Computed values

compound & symmetry & functional & r2SCAN mean-field band gap underlying one-shot GW [eV] \\
\hline
monoclinic P$_{2}$S$_{6}$Sr$_{2}$ & P2$_{1}$/c, #14 & derived from DFT (r2SCAN) & 3.59 \\